Computed values

InNb5Ru6 in P2/m, No. 10, 99Ru Mössbauer spectrum
functional: r2SCAN
average isomer shift relative to Ru metal: -0.09 mm/s